DFT results

triclinic Ni₅(SeO₃)₄Br₂ in P-1, triclinic | r2SCAN+U | net magnetic moment μ 0.00 μ_B/atom
orthorhombic Bi₂SeS₂ in Pnma, orthorhombic | rev-vdW-DF2 | net magnetic moment μ 0.00 μ_B/atom
TiFePtNi in P4mm, on the lattice of MnFePtNi | WC | net magnetic moment μ 0.68 μ_B/atom
orthorhombic MnMoAs₂ in Pmn2₁, orthorhombic, spins parallel | PBEsol | net magnetic moment μ 0.69 μ_B/atom
triclinic CuMn₇(PO₄)₁₂ in P1, triclinic | r2SCAN+U | net magnetic moment μ 0.00 μ_B/atom
tetragonal AlCrRh₄Ga₂ in P4/mmm, tetragonal, at 6 GPa | r2SCAN | net magnetic moment μ 0.00 μ_B/atom
trigonal Cs₂LiGaF₆ in P-3m1, trigonal | r2SCAN | net magnetic moment μ 0.00 μ_B/atom
laitakarite (Bi₄Se₃) | r2SCAN+rVV10 | net magnetic moment μ 0.00 μ_B/atom
MnTiF6 in P-1, -2% biaxial strain in the (010) plane | BLYP | net magnetic moment μ 0.00 μ_B/atom
tetragonal BaU₄O₁₀ in I4/mmm, tetragonal | r2SCAN+U | net magnetic moment μ 0.40 μ_B/atom
tetragonal UNi₂Si₂ in P4/nmm, tetragonal | r2SCAN | net magnetic moment μ 0.43 μ_B/atom
ScTa2O6 in P321 | r2SCAN | net magnetic moment μ 0.11 μ_B/atom
tetragonal Y₂VPt₃Si₄ in P-4m2, tetragonal | r2SCAN | net magnetic moment μ 0.00 μ_B/atom
trigonal TlCr(SeO₄)₂ in P-3, trigonal | r2SCAN | net magnetic moment μ 0.00 μ_B/atom
orthorhombic ZnIn₂SnP₄ in Pmn2₁, orthorhombic | r2SCAN+rVV10 | net magnetic moment μ 0.00 μ_B/atom
tetragonal NiPd₄Cu in P4/mmm, tetragonal | r2SCAN | net magnetic moment μ 0.31 μ_B/atom
YCo6Si4 in P-6m2 | r2SCAN | net magnetic moment μ 0.00 μ_B/atom
BaPd5Si2 in Immm | r2SCAN | net magnetic moment μ 0.00 μ_B/atom
orthorhombic Ti₃Nb₂Fe₃Ru₂Sb₅ in Imm2, orthorhombic | PBEsol (remark: the magnetic order is undecided) | net magnetic moment μ 0.14 μ_B/atom
monoclinic MnWCo₃ in Cc, monoclinic | PBEsol | net magnetic moment μ 0.76 μ_B/atom
orthorhombic VMoPt₄ in Pmmm, orthorhombic | r2SCAN | net magnetic moment μ 0.00 μ_B/atom
tetragonal K₂CaEuSb₂ in P-4m2, tetragonal | r2SCAN+rVV10 | net magnetic moment μ 0.00 μ_B/atom
trigonal ordered MoPtSe₃.₅Te₀.₅ in P3m1, trigonal, on the lattice of Zr2Pt2Se7Te | PBEsol+SOC | net magnetic moment μ 0.00 μ_B/atom
RuO2 in Pa-3 | PBEsol | net magnetic moment μ 0.00 μ_B/atom